compound  space group  system  theory  remark  result
Fe6Ta2B  Fm-3m, no. 225  -  r2SCAN meta-GGA  -  N(E) within ~0.4 eV of EF 0.897 states/eV per atom; spin polarisation near the Fermi level -82.23 %; largest single-site spin moment (m_max) 1.543 μ_B
ZnPd2Pt5  Pbam, no. 55  manganese-on-platinum substitution (site 3 of 3), 5% Mn-doped  HSE06 hybrid DFT  doubtful: the cells may be in different spin or electronic states, so their differences needn't come from the stated change  N(E) within ~0.4 eV of EF 0.589 states/eV per atom